With r2SCAN, we obtain for Ba4YMg5 (space group P4/mmm, #123) a net spin moment of 0.02 μ_B/atom.

With r2SCAN with HSE06 band edges, we obtain for fluorine-site oxygen in SrCaNF (space group R3m, #160) (remark: further charges may be stable) an emission bandwidth at room temperature for electron capture by a center of charge 0 of 0.43 eV.

Calculations on Sc2InAlN4 (space group Pm, #6) with LDA yield an electron effective mass m* of 0.26 m₀.

Calculations on Ra3MnNb2O9 (space group P-3m1, #164) with r2SCAN+U yield an average spin moment per Mn atom including induced moments of 5 μ_B.

Calculations on a neutral Sc vacancy (next to 5 Hf, 2 Sc and 5 Zr) in Sc3Hf4Zr4 (space group P-1) (44-atom cell) with SG4 yield a density of states N(E) averaged over approximately EF ± 0.4 eV of 1.396 states/eV per atom.

With r2SCAN and r2SCAN+rVV10, we obtain for In2AlSb3 (space group I-4m2) a high-frequency dielectric constant ε∞ of 12.8, an ionic permittivity of 1.78, an index of refraction of 3.58, a double refraction of 0.019, a sub-gap reflectivity R of 0.318 and an αe of 37.4 Å³ per formula unit.

With r2SCAN, we obtain for the (101) facet of La3Ta2N6 (space group I4/mmm, #139) (top layer TaN, then N) an electron work function of 2.45 eV.

Calculations on ZrNi4B (space group P6/mmm, #191) with r2SCAN yield a bare Drude plasma energy of 3.81 eV, a smallest eigenvalue of the unscreened plasma frequency tensor of 3.22 eV, a lowest-energy plasmon of 9.08 eV, a plasmonic figure of merit −ε′/ε″ at 633 nm of 0.34, a solar absorptance of an opaque sample of 34 % and a T_vis of a 10 nm film of 21 %.